Calculated properties

HSE06 hybrid DFT gives Lu2N in R-3m (on the lattice of Sc2N) (remark: without LO-TO splitting) a highest optical phonon frequency at Γ of 508 cm⁻¹. HSE06 hybrid DFT gives Al6Ge5 in R-3c, #167 a κ_L along the highest-κ_L direction (BTE, HSE06, 300 K) of 7.03 W/(m K).